r²SCAN gives Sc2NiBi [Amm2] a min. optical phonon freq. at Γ (imag. as negative) of 75.95 cm-1.
PBEsol gives Fr2PdH6 [Fm-3m] (P = 1 GPa) a min. optical phonon freq. at Γ (imag. as negative) of 48.44 cm-1, an average ε∞ of 3.157, a n∞ (orientational average) of 1.777 and a birefringence Δn (ne − no) of 0.000.